Crystal & Symmetry & Functional & Result \\
\hline
Ca2MgNAs & P4/mmm & r²SCAN0+SOC & unit cell volume 95.03 Å³; number of formula units Z 1; volume per atom 19.01 Å³ \\
NaNdO2 & I41/amd & DFT (r2SCAN) & cell volume 246.4 Å³; number of formula units Z 4 \\